{"formula": "Ta2AlGe", "sg": "Immm", "xc": "PET-OMAD-S (machine-learned potential)", "conventional cell volume [Å³]": 131.3, "number of atoms in the cell": 8}
{"formula": "Hf4Zr3Ti3Rh2", "sg": "R-3m", "xc": "SOGGA", "conventional cell volume (hexagonal axes) [Å³]": 677.7, "number of atoms in the cell": 36}
{"formula": "WMo3Se8", "sg": "P-6m2", "xc": "GFN1-xTB (tight binding)", "conventional cell volume [Å³]": 236.9, "number of formula units Z": 1}
{"formula": "TiMoSi", "sg": "P-62m", "xc": "PET-OMat-S (machine-learned potential)", "conventional cell volume (Z = 3) [Å³]": 136.5}